PtBi₃Te (P2₁/m, monoclinic); r2SCAN+rVV10; reflectance (450 nm) 63 %; reflectance (550 nm) 59 %; reflectance (633 nm) 62 %; reflectance (650 nm) 62 %
LaPtCd₂ (Cmcm, orthorhombic), (130) slab; r2SCAN+rVV10; surface energy 1.22 J/m2
TlBi₂Cl₇ (P1̄, triclinic); r2SCAN+rVV10; highest phonon frequency 286 cm-1; highest longitudinal phonon frequency at gamma 284 cm-1; mean phonon frequency 124 cm-1; Debye temperature of the mean phonon frequency 239 K; widest phonon gap 0 cm-1; zero point energy 23.1 meV/atom
Y3Ru2Tl (P4/mmm); r²SCAN; interband ε2 (0.5 eV) 24; interband ε2 (0.75 eV) 12; interband ε2 (1 eV) 27; interband ε2 (1.25 eV) 25; interband ε2 (1.5 eV) 17; interband ε2 (2 eV) 14
CaZrO₃ (calcium zirconium oxide) (R3c, rhombohedral), (112̄6) slab; r²SCAN; surface energy 1.53 J/m2
BaBiIO₆ (P312, trigonal); r²SCAN; electrons per atom (filled shells, Ba 5p) 5.9; band centre from the valence band top (filled shells, Ba 5p) -10.96 eV; electrons per atom (filled shells, Bi 6s) 1.9; band centre from the valence band top (filled shells, Bi 6s) -7.89 eV; electrons per atom (filled shells, Bi 6p) 1.3; band centre from the valence band top (filled shells, Bi 6p) -3.90 eV
MgCu₃ (I4/mmm, tetragonal); r²SCAN; interband ε2 (3 eV) 10; interband ε2 (5 eV) 5.2
Ba2Cu2ZrS5 (C2/m), electrons; r2SCAN + SOC (remark: The undoped crystal's own electrons and holes change the coefficient by 10 μV/K or more up to 10¹⁹ per cm³ at 600 K and up to 10²⁰ at 900 K, and the second set's often at heavier doping and lower temperature too. Those values hang on the gap, and on giving electrons and holes the same relaxation time. r2SCAN usually makes a gap too narrow. HSE06 gives these bands a gap of 0.95 eV); Seebeck coefficient at 600 K (doping 1e+18 per cm³) -139 μV/K; Seebeck coefficient at 600 K (doping 1e+19 per cm³) -330 μV/K; Seebeck coefficient at 600 K (doping 1e+20 per cm³) -207 μV/K; Seebeck coefficient at 600 K (doping 1e+21 per cm³) -60 μV/K
C11H8ClN3O (P-1); r²SCAN; r2SCAN gap without the coupling 2.40 eV
PuCdSb₂ (P4/nmm, tetragonal); r2SCAN+rVV10; formation energy -0.55 eV/atom
Nb₀.₂₆₇Ta₀.₇₃₃N (P6̄m2, hexagonal), random substitutional alloy; r²SCAN; mixing energy -2.2 meV/atom; interaction parameter -0.023 eV per shared site; density 13.19 g/cm³; volume above Vegard's law 0.0 %
BiCuS₂ (Pnma, orthorhombic), native Cu interstitial, in the growth that favours it most; r2SCAN+rVV10 with HSE06 band edges; formation energy with Fermi level in mid gap 0.64 eV
La₅YMg₆ (Cmmm, orthorhombic); r²SCAN; states at the Fermi level per eV per atom of its element (La 5d) 1.48; states at the Fermi level per eV per atom of its element (La 4f) 0.13; states at the Fermi level per eV per atom of its element (Y 4d) 1.46
YCuSnS₃ (Cmcm, orthorhombic); r²SCAN; hydrostatic bulk modulus 59.3 GPa
SiC (silicon carbide) (P4₂/mnm, tetragonal), -1% uniaxial strain along [100]; r2SCAN+D4; energy relative to the unstrained cell 1.221 meV/atom; uniaxial stress, positive in tension -3.413 GPa
CsKTl₂Se₄ (I4, tetragonal); r2SCAN+rVV10 (remark: doubtful: it includes the strain energy of another functional's geometry); formation energy -0.80 eV/atom
ZnAlON (Pmc21); r²SCAN; band edge's slope at 300 K (valence edge at a fixed lattice) 0.23 meV/K; band edge's zero point shift (valence edge at a fixed lattice) 168 meV; band edge's shift at 300 K (valence edge at a fixed lattice) 207 meV
YBiMg₂O₆ (R3, rhombohedral); r²SCAN; magnetic moment 0.00 μB/atom
LiTl₂AlCl₆ (Fm3̄m, cubic); r2SCAN shifted to the HSE06 gap; onset of direct absorption at 10 per μm 5.74 eV; direct absorption at 589 nm 0.00 per μm; efficiency of an ideal solar cell 0.5 μm thick by direct absorption 0.0 %
La₂CoRuSi₂ (P4̄m2, tetragonal); r²SCAN; mean Bader basin volume (La) 26.0 Å³; mean Bader basin volume (Co) 13.6 Å³; mean Bader basin volume (Ru) 18.8 Å³; mean Bader basin volume (Si) 20.0 Å³
NiAs-type CrTe (P63/mmc); LDA; lowest optical phonon at the zone centre (negative if imaginary) 127.6 cm⁻¹
Mn₂ScO₆ (P3̄1m, trigonal); r2SCAN+U; site moments (Mn) 2.54 μB; site moments (Sc) 0.03 μB; site moments (O) -0.14 μB
Sc3Ir3Ge2B (P-62m); r²SCAN; absorption of a small sphere in water (400 to 700 nm) 17 μm²/μm³; absorption of a small sphere in water (700 to 1350 nm) 2.5 μm²/μm³
Mg2CdS3 (Fdd2), Cd on S's site, site 16b at 0.0 0.25 0.37, in the growth that favours it most; r2SCAN with HSE06 band edges (remark: further charges may be stable); formation energy with Fermi level at valence band top (charge +2) -0.91 eV; formation energy with Fermi level at valence band top (charge +1) 1.39 eV; formation energy with Fermi level at valence band top (charge 0) 4.02 eV; formation energy with Fermi level at valence band top (charge -1) 7.67 eV; formation energy with Fermi level at valence band top (charge -2) 11.43 eV